When NiCoFeO4 (space group Imma) is calculated with r²SCAN+U, the magnitude of the spin polarisation of the Fermi-level density of states is 100 % and the energy of the lowest non-ferromagnetic order relative to the ferromagnetic state is -222 meV per magnetic atom.